Computed values

Ag2InGaS4 (I-4, tetragonal), holes | HSE06 + SOC | Seebeck coefficient at 300 K (doping 1e+18 per cm³): 546 μV/K | Seebeck coefficient at 300 K (doping 1e+19 per cm³): 353 μV/K | Seebeck coefficient at 300 K (doping 1e+20 per cm³): 190 μV/K | Seebeck coefficient at 300 K (doping 1e+21 per cm³): 77 μV/K
TiNb3O6 (R-3, rhombohedral), electron transport | HSE06 + SOC | Seebeck coefficient at 300 K (doping 1e+18 per cm³): -694 μV/K | Seebeck coefficient at 300 K (doping 1e+19 per cm³): -496 μV/K | Seebeck coefficient at 300 K (doping 1e+20 per cm³): -300 μV/K | Seebeck coefficient at 300 K (doping 1e+21 per cm³): -119 μV/K
Hg5Se4S (R3m), electrons | r2SCAN + SOC (remark: The undoped crystal's own electrons and holes change the coefficient by 10 μV/K or more up to 10¹⁸ per cm³ at 300 K, up to 10¹⁹ at 600 K and up to 10¹⁹ at 900 K, and the second set's often at heavier doping and lower temperature too. Those values hang on the overlap, and on giving electrons and holes the same relaxation time. r2SCAN can close a real gap) | Seebeck coefficient at 300 K (doping 1e+18 per cm³): -76 μV/K | Seebeck coefficient at 300 K (doping 1e+19 per cm³): -84 μV/K | Seebeck coefficient at 300 K (doping 1e+20 per cm³): -23 μV/K
YbZnSn (P6_3mc, hexagonal), electron transport | r2SCAN + SOC (remark: The undoped crystal's own electrons and holes change the coefficient by 10 μV/K or more up to 10²¹ per cm³ at 300 K, up to 10²¹ at 600 K and up to 10²¹ at 900 K, and the second set's often at heavier doping and lower temperature too. Those values hang on the overlap, and on giving electrons and holes the same relaxation time. r2SCAN can close a real gap) | Seebeck coefficient at 300 K (doping 1e+18 per cm³): -58 μV/K | Seebeck coefficient at 300 K (doping 1e+19 per cm³): -57 μV/K | Seebeck coefficient at 300 K (doping 1e+20 per cm³): -56 μV/K | Seebeck coefficient at 300 K (doping 1e+21 per cm³): -44 μV/K
CaUO4 (R-3m), electrons | r2SCAN + SOC (remark: The electrons are so heavy that they may hop rather than move in bands, which the calculation assumes) | Seebeck coefficient at 300 K (doping 1e+18 per cm³): -814 μV/K | Seebeck coefficient at 300 K (doping 1e+19 per cm³): -615 μV/K | Seebeck coefficient at 300 K (doping 1e+20 per cm³): -417 μV/K | Seebeck coefficient at 300 K (doping 1e+21 per cm³): -220 μV/K
Na2UO4 (Pbam), holes | r2SCAN + SOC | Seebeck coefficient at 300 K (doping 1e+18 per cm³): 658 μV/K | Seebeck coefficient at 300 K (doping 1e+19 per cm³): 460 μV/K | Seebeck coefficient at 300 K (doping 1e+20 per cm³): 266 μV/K | Seebeck coefficient at 300 K (doping 1e+21 per cm³): 96 μV/K
Zr3Ni4Ge4 (Immm, orthorhombic), electron transport | r2SCAN + SOC (remark: The undoped crystal's own electrons and holes change the coefficient by 10 μV/K or more up to 10²¹ per cm³ at 300 K, up to 10²¹ at 600 K and up to 10²¹ at 900 K, and the second set's often at heavier doping and lower temperature too. Those values, of which some even have their sign reversed, hang on the overlap, and on giving electrons and holes the same relaxation time. HSE06 gives these bands no gap) | Seebeck coefficient at 300 K (doping 1e+18 per cm³): 11 μV/K | Seebeck coefficient at 300 K (doping 1e+19 per cm³): 11 μV/K | Seebeck coefficient at 300 K (doping 1e+20 per cm³): 10 μV/K | Seebeck coefficient at 300 K (doping 1e+21 per cm³): -1 μV/K
As2Se2S (R3m), electrons | r2SCAN + SOC (remark: The undoped crystal's own electrons and holes change the coefficient by 10 μV/K or more up to 10¹⁹ per cm³ at 900 K, and the second set's often at heavier doping and lower temperature too. Those values hang on the gap, and on giving electrons and holes the same relaxation time. r2SCAN usually makes a gap too narrow. HSE06 gives these bands a gap of 0.97 eV) | Seebeck coefficient at 300 K (doping 1e+18 per cm³): -431 μV/K | Seebeck coefficient at 300 K (doping 1e+19 per cm³): -253 μV/K | Seebeck coefficient at 300 K (doping 1e+20 per cm³): -116 μV/K | Seebeck coefficient at 300 K (doping 1e+21 per cm³): -64 μV/K
NaPdPS4 (I4/mcm, tetragonal), electron transport | r2SCAN + SOC | Seebeck coefficient at 300 K (doping 1e+18 per cm³): -542 μV/K | Seebeck coefficient at 300 K (doping 1e+19 per cm³): -346 μV/K | Seebeck coefficient at 300 K (doping 1e+20 per cm³): -168 μV/K | Seebeck coefficient at 300 K (doping 1e+21 per cm³): -48 μV/K
HfTi2Pd4Sb4 (I-42m, tetragonal), holes | r2SCAN + SOC (remark: The undoped crystal's own electrons and holes change the coefficient by 10 μV/K or more up to 10¹⁸ per cm³ at 600 K and up to 10¹⁹ at 900 K, and the second set's often at heavier doping and lower temperature too. Those values hang on the gap, and on giving electrons and holes the same relaxation time) | Seebeck coefficient at 300 K (doping 1e+18 per cm³): 604 μV/K | Seebeck coefficient at 300 K (doping 1e+19 per cm³): 408 μV/K | Seebeck coefficient at 300 K (doping 1e+20 per cm³): 230 μV/K | Seebeck coefficient at 300 K (doping 1e+21 per cm³): 98 μV/K
rubidium tetrafluoroaluminate (P4/mbm, tetragonal), holes | r2SCAN + SOC (remark: The holes are so heavy that they may hop rather than move in bands, which the calculation assumes) | Seebeck coefficient at 300 K (doping 1e+18 per cm³): 796 μV/K | Seebeck coefficient at 300 K (doping 1e+19 per cm³): 598 μV/K | Seebeck coefficient at 300 K (doping 1e+20 per cm³): 401 μV/K | Seebeck coefficient at 300 K (doping 1e+21 per cm³): 212 μV/K
copper(I) tetracyanoborate (P-43m, cubic), holes | r2SCAN + SOC (remark: The holes are so heavy that they may hop rather than move in bands, which the calculation assumes) | Seebeck coefficient at 300 K (doping 1e+18 per cm³): 805 μV/K | Seebeck coefficient at 300 K (doping 1e+19 per cm³): 607 μV/K | Seebeck coefficient at 300 K (doping 1e+20 per cm³): 409 μV/K | Seebeck coefficient at 300 K (doping 1e+21 per cm³): 215 μV/K
yttrium niobate (P2/c, monoclinic), electron transport | r2SCAN + SOC | Seebeck coefficient at 300 K (doping 1e+18 per cm³): -653 μV/K | Seebeck coefficient at 300 K (doping 1e+19 per cm³): -456 μV/K | Seebeck coefficient at 300 K (doping 1e+20 per cm³): -262 μV/K | Seebeck coefficient at 300 K (doping 1e+21 per cm³): -97 μV/K
ZrSe3 (Cmcm), electrons | r2SCAN + SOC (remark: The undoped crystal's own electrons and holes change the coefficient by 10 μV/K or more up to 10¹⁸ per cm³ at 600 K and up to 10¹⁹ at 900 K, and the second set's often at heavier doping and lower temperature too. Those values hang on the gap, and on giving electrons and holes the same relaxation time. r2SCAN usually makes a gap too narrow) | Seebeck coefficient at 300 K (doping 1e+18 per cm³): -546 μV/K | Seebeck coefficient at 300 K (doping 1e+19 per cm³): -350 μV/K | Seebeck coefficient at 300 K (doping 1e+20 per cm³): -172 μV/K | Seebeck coefficient at 300 K (doping 1e+21 per cm³): -40 μV/K
Ni2In-type strontium fluoride (P6_3/mmc, hexagonal), electron transport | HSE06 + SOC | Seebeck coefficient at 300 K (doping 1e+18 per cm³): -408 μV/K | Seebeck coefficient at 300 K (doping 1e+19 per cm³): -217 μV/K | Seebeck coefficient at 300 K (doping 1e+20 per cm³): -71 μV/K
Ag3PO4 (Pmn21), holes | HSE06 + SOC | Seebeck coefficient at 300 K (doping 1e+18 per cm³): 740 μV/K | Seebeck coefficient at 300 K (doping 1e+19 per cm³): 542 μV/K | Seebeck coefficient at 300 K (doping 1e+20 per cm³): 345 μV/K | Seebeck coefficient at 300 K (doping 1e+21 per cm³): 155 μV/K